{"formula": "Ag(111) on ZnGa2O4(001) (spinel structure)", "xc": "r2SCAN+rVV10 with HSE06 band edges", "Schottky barrier to the conduction band [eV]": 1.20}
{"formula": "cubic barium zirconium oxide(210) surface", "sg": "Pm-3m", "case": "outermost layer half a layer of BaO, subsurface ZrO2, from the bulk band edges", "xc": "HSE06", "E_vac − E_VBM [eV]": 5.39}
{"formula": "RbGaVF6", "sg": "P312", "xc": "r2SCAN+U", "minimum Ga–F interatomic distance [angstrom]": 1.90, "minimum V–F interatomic distance [angstrom]": 2.09, "minimum Rb–F interatomic distance [angstrom]": 2.80}
{"formula": "chalcopyrite magnesium silicon diphosphide", "xc": "r2SCAN", "slope of the CB edge energy vs. temperature at T = 300 K in a fixed cell [meV/K]": -0.09, "zero-point shift ΔE_CBM excluding lattice expansion [meV]": -34, "conduction band edge shift at 300 K (fixed lattice) [meV]": -49}
{"formula": "VNi2Rh", "sg": "Pmmn", "xc": "r2SCAN", "resistivity–mean free path product along the worst axis [×10⁻¹⁶ Ω m²]": 25.1}
{"formula": "Ta4WGeB2", "sg": "I4/mcm", "xc": "r2SCAN", "remark": "metallic, and in good metals electrons carry most of the heat", "Pugh's ratio B/G": 1.49, "longitudinal wave speed cL [km s⁻¹]": 5.80, "shear wave velocity [km s⁻¹]": 3.45, "average elastic wave velocity vm [km s⁻¹]": 3.82, "Debye temperature [K]": 474, "minimum lattice thermal conductivity [W m-1 K-1]": 1.2}
{"formula": "Mg2Pt3Cu", "sg": "Cmmm", "xc": "r2SCAN", "optical dielectric constant (real part, 633 nm)": -5.3, "imaginary permittivity ε″ at 633 nm": 16}
{"formula": "Ba2PtSn3", "sg": "Fmmm", "xc": "r2SCAN", "minimum Pt–Sn interatomic distance [angstrom]": 2.61, "minimum Ba–Sn interatomic distance [angstrom]": 3.68}
{"formula": "PbSb2Te4", "sg": "R-3m", "xc": "r2SCAN+rVV10", "net spin moment [Bohr magnetons per atom]": 0.00}
{"formula": "Ca2Ir2ZnSi", "sg": "P4mm", "xc": "PBEsol", "remark": "without LO-TO splitting", "highest phonon wavenumber at q = 0 (without LO–TO splitting) [cm⁻¹]": 363}
{"formula": "ordered WVS2.5Te1.5", "sg": "Pm", "case": "neutral S on the W site (S_W) (3-fold site), periodic cell with 24 atoms", "xc": "r2SCAN+D3(BJ)", "mean outward relaxation of the nearest neighbours around the defect [angstrom]": 0.117, "greatest distance moved by any host atom [angstrom]": 1.487}
{"formula": "zirconium(IV) selenide", "sg": "R-3m", "case": "T = 300 K", "xc": "r2SCAN+rVV10", "median phonon MFP for thermal transport [nm]": 69, "v_median of heat-carrying phonons [km s⁻¹]": 2.8, "median τph (heat carriers) [ps]": 20}
{"formula": "Ba2BiInS5", "sg": "Cmc21", "case": "substitutional Eu impurity at the Bi site (EuBi), under the most favorable growth conditions for the defect", "xc": "r2SCAN+rVV10 with HSE06 band edges", "E_form at the VBM (q = 0) [eV]": 0.16, "E_form at the VBM (q = -1) [eV]": 1.40}
{"formula": "Nb5AlSn2(110) surface", "sg": "I4/mcm", "case": "outermost layer 2 Nb, subsurface Sn", "xc": "r2SCAN", "work function φ [eV]": 3.99}
{"formula": "Ti4P3", "sg": "I-43d", "xc": "r2SCAN", "interband contribution to ε2 at 0.5 eV": 38, "interband contribution to ε2 at 0.75 eV": 57, "interband contribution to ε2 at 1 eV": 43, "interband contribution to ε2 at 1.25 eV": 38, "interband contribution to ε2 at 1.5 eV": 31, "interband contribution to ε2 at 2 eV": 16}
{"formula": "In3AlSb3As", "sg": "Cm", "case": "-1.5% uniaxial strain along [100]", "xc": "B3PW91", "calculated band gap Eg [eV]": 0.90}
{"formula": "baghdadite (Ca3ZrSi2O9)", "xc": "diffusion Monte Carlo on cohesion (with LDA's fixed nodes)", "DMC atomization energy per atom [eV atom⁻¹]": 6.466}
{"formula": "Sc8CP3Se4", "sg": "R-3m", "xc": "r2SCAN", "zz component of the C electric-field-gradient tensor in its principal axis system [×10²¹ V/m²]": 0.09, "asymmetry parameter η of the C EFG tensor": 0.00, "zz component of the P electric-field-gradient tensor in its principal axis system [×10²¹ V/m²]": -0.26, "asymmetry parameter η of the P EFG tensor": 0.30}
{"formula": "Rb2Ga2As2O7", "sg": "P-3m1", "xc": "r2SCAN", "calculated minimum direct energy gap [eV]": 4.69}
{"formula": "SrBiS2F", "sg": "P4/nmm", "case": "electron carriers", "xc": "r2SCAN + SOC", "remark": "The undoped crystal's own electrons and holes change the coefficient by 10 μV/K or more up to 10¹⁸ per cm³ at 600 K and up to 10¹⁹ at 900 K, and the second set's often at heavier doping and lower temperature too. Those values hang on the gap, and on giving electrons and holes the same relaxation time. r2SCAN usually makes a gap too narrow. HSE06 gives these bands a gap of 0.70 eV", "peak thermoelectric power factor per relaxation time at 300 K [×10¹⁰ W/(m K² s)]": 14, "peak thermoelectric power factor per relaxation time at 600 K [×10¹⁰ W/(m K² s)]": 27, "peak thermoelectric power factor per relaxation time at 900 K [×10¹⁰ W/(m K² s)]": 39}
{"formula": "InV3O9", "sg": "C2/c", "case": "electron carriers", "xc": "r2SCAN + SOC", "900 K Seebeck coefficient when doped to 1e+18 carriers per cubic centimeter [uV/K]": -764, "900 K Seebeck coefficient when doped to 1e+19 carriers per cubic centimeter [uV/K]": -566, "900 K Seebeck coefficient when doped to 1e+20 carriers per cubic centimeter [uV/K]": -368, "900 K Seebeck coefficient when doped to 1e+21 carriers per cubic centimeter [uV/K]": -169}
{"formula": "KCrVCl6", "sg": "P-31c", "xc": "r2SCAN + SOC", "magnetization due to electron spin [T]": 0.30}
{"formula": "PtWO4", "sg": "Cmmm", "xc": "HSE06", "calculated minimum direct energy gap [eV]": 0.83, "calculated band-gap energy (incl. SOC) [eV]": 0.62, "ρ [g cm⁻³]": 7.38, "E_compound − E_competing phases [meV per atom]": 207}
{"formula": "ordered Cd0.25Zn0.75Se", "sg": "I-42m", "xc": "r2SCAN+rVV10", "ρ [g cm⁻³]": 5.45, "E_compound − E_competing phases [meV per atom]": 7, "cohesion energy [eV atom⁻¹]": 2.94}